First-principles data

Sr2FeRuO6 (I4/m); r2SCAN+U; average volume per atom 12.1 Å^3/atom
PbPdF6 (R-3); DFT-PBEsol; crystal density 6.84 g/cm³